When Sc6ZnP2 in P-62m, #189 is calculated with r2SCAN, the ρλ figure of merit along the worst transport axis is 49.0 ×10⁻¹⁶ Ω m² and the spin polarisation of the current is 46 %.
We ran r2SCAN on La2VPt3Si4 in P-4m2, #115 and found that its ρλ figure of merit along the worst transport axis is 265 ×10⁻¹⁶ Ω m².
When CoPtGeAs in P3m1, #156 is calculated with r2SCAN, the ρλ figure of merit along the worst transport axis is 17.1 ×10⁻¹⁶ Ω m².
When Pd2Cu2Zn7 in Imm2, #44 is calculated with r2SCAN, the ρλ figure of merit along the worst transport axis is 11.7 ×10⁻¹⁶ Ω m².
We ran r2SCAN on Sc6Fe2Ga in Immm, #71 and found that its ρλ figure of merit along the worst transport axis is 60.3 ×10⁻¹⁶ Ω m² and its spin polarisation of the current is 10 %.
We ran r2SCAN on GdV6Sn6 in P6/mmm, #191 and found that its ρλ figure of merit along the worst transport axis is 36.9 ×10⁻¹⁶ Ω m² and its spin polarisation of the current is 6 %.
When MgAu3Ge in P-1 is calculated with r2SCAN, the ρλ figure of merit along the worst transport axis is 27.8 ×10⁻¹⁶ Ω m².
When BaMgIn in P4/nmm, #129 is calculated with r2SCAN, the ρλ figure of merit along the worst transport axis is 243 ×10⁻¹⁶ Ω m².
When Pt2Te3 in R-3c, #167 is calculated with r²SCAN+rVV10, the ρλ figure of merit along the worst transport axis is 21.9 ×10⁻¹⁶ Ω m².
When LaMg2InGa in I4mm, #107 is calculated with r2SCAN, the ρλ figure of merit along the worst transport axis is 37.9 ×10⁻¹⁶ Ω m².
When ScZrPd2Zn2 in P-3m1 is calculated with r2SCAN, the ρλ figure of merit along the worst transport axis is 14.1 ×10⁻¹⁶ Ω m².
When YPtSi2 in Immm, #71 is calculated with r2SCAN, the ρλ figure of merit along the worst transport axis is 50.5 ×10⁻¹⁶ Ω m².
We ran r2SCAN on PdAuGa2 in P21/m and found that its ρλ figure of merit along the worst transport axis is 13.1 ×10⁻¹⁶ Ω m².
We ran r2SCAN on DyFeGe2 in P21/m and found that its ρλ figure of merit along the worst transport axis is 48.6 ×10⁻¹⁶ Ω m².
When CrCoIr2 in Pmm2, #25 is calculated with r2SCAN, the ρλ figure of merit along the worst transport axis is 11.7 ×10⁻¹⁶ Ω m² and the spin polarisation of the current is -16 %.
When La2Mg4RhCu in Amm2, #38 is calculated with r2SCAN, the ρλ figure of merit along the worst transport axis is 41.3 ×10⁻¹⁶ Ω m².
When Ag3In in Pmm2, #25 is calculated with r2SCAN, the ρλ figure of merit along the worst transport axis is 12.0 ×10⁻¹⁶ Ω m².
When ZrFeZn in Imma, #74 is calculated with r2SCAN, the ρλ figure of merit along the worst transport axis is 14.9 ×10⁻¹⁶ Ω m² and the spin polarisation of the current is 34 %.
When MgFeGe2 in Cmcm is calculated with r2SCAN, the ρλ figure of merit along the worst transport axis is 45.0 ×10⁻¹⁶ Ω m².
When Y4PtTe3 in Cmmm, #65 is calculated with r²SCAN+rVV10, the ρλ figure of merit along the worst transport axis is 44.3 ×10⁻¹⁶ Ω m².
When Y6Rh5Ir in Cmmm is calculated with r2SCAN, the ρλ figure of merit along the worst transport axis is 19.8 ×10⁻¹⁶ Ω m².
We ran r2SCAN on Ta3Nb4Au in Pmmm and found that its ρλ figure of merit along the worst transport axis is 11.9 ×10⁻¹⁶ Ω m².
We ran r2SCAN on Ba2GaAl7 in P-4m2 and found that its ρλ figure of merit along the worst transport axis is 80.5 ×10⁻¹⁶ Ω m².
We ran r2SCAN on YNiAs2 in P4/nmm, #129 and found that its ρλ figure of merit along the worst transport axis is 29.7 ×10⁻¹⁶ Ω m².
When Hf3MnB7 in Cmcm, #63 is calculated with r2SCAN, the ρλ figure of merit along the worst transport axis is 26.3 ×10⁻¹⁶ Ω m² and the spin polarisation of the current is 2 %.
We ran r2SCAN on SrNi2Ga5 in Immm, #71 and found that its ρλ figure of merit along the worst transport axis is 23.1 ×10⁻¹⁶ Ω m².
We ran r2SCAN on Ag2NiCr3Se8 in R-3m, #166 and found that its ρλ figure of merit along the worst transport axis is 41.8 ×10⁻¹⁶ Ω m² and its spin polarisation of the current is 44 %.
When Ag2AuZn2 in C2/m, #12 is calculated with r2SCAN, the ρλ figure of merit along the worst transport axis is 13.2 ×10⁻¹⁶ Ω m².
We ran r²SCAN+rVV10 on YSc3Te2 in C2/m, #12 and found that its ρλ figure of merit along the worst transport axis is 74.5 ×10⁻¹⁶ Ω m² and its spin polarisation of the current is -10 %.
When La2Pt3Cu in Fmmm, #69 is calculated with r2SCAN, the ρλ figure of merit along the worst transport axis is 25.4 ×10⁻¹⁶ Ω m².
We ran r2SCAN on Y3RuSn3 in C2/m, #12 and found that its ρλ figure of merit along the worst transport axis is 46.1 ×10⁻¹⁶ Ω m² and its spin polarisation of the current is 7 %.
We ran r2SCAN on Y8RuPd2 in C2/m, #12 and found that its ρλ figure of merit along the worst transport axis is 34.5 ×10⁻¹⁶ Ω m² and its spin polarisation of the current is 0.0 %.